DFT results

When Li2CuZrO4 (Cccm) is calculated with r²SCAN, the net moment per formula unit is 0.00 μB. When ZnSnS2 (Pnma) is calculated with r²SCAN, the total magnetic moment per formula unit is 0.00 μB. We ran LDA on ZrTiMn2Co2 (P-4m2) (remark: another spin order may be lower) and found that its net moment per formula unit is 1.03 μB. When LaBS3 (Pna21) is calculated with r²SCAN, the magnetic moment per formula unit is 0.00 μB. We ran r²SCAN on Co2In3 (P-3m1) (remark: another spin order may be lower) and found that its total magnetic moment per formula unit is 2.16 μB. When MgCl2·2H2O (C2/m) is calculated with r2SCAN+rVV10, the magnetic moment is 0.00 μB/formula unit. When CsYCoS3 (Cmcm) is calculated with r2SCAN+rVV10, the magnetic moment is 0.00 μB/formula unit. We ran r2SCAN+rVV10 on Cs3(O2)2 (Fdd2) (remark: the magnetic order is undecided) and found that its total magnetic moment per formula unit is 1.00 μB. We ran HSE06 on SrCuScSe3 (Cmcm) and found that its total magnetic moment is 0.00 μB per formula unit. When MoCrAt6 (R3) is calculated with r2SCAN+rVV10, the total spin moment is 6.0 μB/formula unit. When Mo3Al2C (P4132) is calculated with GGA-PBEsol, the total spin moment is 0.00 μB per formula unit. We ran r2SCAN+rVV10 on Pd4PtBi3Sb (P63/mmc) and found that its magnetic moment is 0.00 μB/formula unit. We ran r2SCAN+U on Rb2NaCrOF5 (Fmm2) and found that its total magnetic moment per formula unit is 2.0 μB. We ran r2SCAN+U on wolframite-type MgMoO4 (P2/c) and found that its magnetic moment is 0.00 μB/formula unit. When Fe3Cu (Cmmm) is calculated with GGA-PBEsol, the total spin moment per formula unit is 6.72 μB. When HfFeH (Pmma) is calculated with HSE06 (remark: another spin order may be lower), the total spin moment per formula unit is 1.00 μB. When CaCrH6 (R-3) is calculated with r2SCAN+SOC (remark: another spin order may be lower), the total spin moment is 2.55 μB per formula unit. When TlSeH (P21/m) is calculated with r²SCAN, the net moment is 0.00 μB/formula unit. We ran LDA (VWN) on TiWCo4 (F-43m) and found that its net magnetic moment is 0.80 μB per formula unit. We ran GGA-PBE on LaTa2O6 (P4/mmm) and found that its total magnetic moment per formula unit is 0.00 μB. When Pd6AlSe2 (I-4m2) is calculated with r²SCAN, the total spin moment per formula unit is 0.00 μB. We ran r²SCAN on BaPb (Cmcm) and found that its net magnetic moment is 0.00 μB per formula unit. We ran LDA on Ru4Co3Au2 (Fmm2) (remark: not the ground state) and found that its magnetic moment is 1.94 μB/formula unit. When RuCoNi (I4mm) is calculated with r²SCAN (remark: doubtful; another spin order may be lower), the magnetic moment is 2.75 μB/formula unit. We ran HISS on CaLaGdCu6 (P-6m2) (remark: another spin order may be lower) and found that its net moment is 7.68 μB/formula unit. When NaAgCrO3 (Fddd) is calculated with PBE+U, the total spin moment is 0.00 μB per formula unit. We ran r²SCAN on Ba2IrTaO6 (Fm-3m) and found that its magnetic moment is 0.00 μB per formula unit. We ran r²SCAN on ZrVO4 (C2/c) and found that its total spin moment is 0.00 μB/formula unit. We ran r²SCAN on Np2CoSb3 (P4mm) (remark: the magnetic order is undecided) and found that its magnetic moment per formula unit is 0.00 μB. We ran r2SCAN+rVV10 on IrOsSbTeSeS (Pc) and found that its total spin moment is 0.00 μB/formula unit. When Na3Eu3GaAs4 (P63mc) is calculated with PBE+U (remark: another spin order may be lower), the magnetic moment per formula unit is 7.00 μB. When MoAs2Se (P-1) is calculated with HSE06+D3, the net moment per formula unit is 0.00 μB.